Calculated properties

B1 Fe2 Si2 Y1 (P4/mmm) by DFT (r2SCAN) -> Curie Weiss temperature 821 K
Cu1 O6 Pd1 Rh2 (Cmmm) by DFT (r2SCAN) -> Curie Weiss temperature 142 K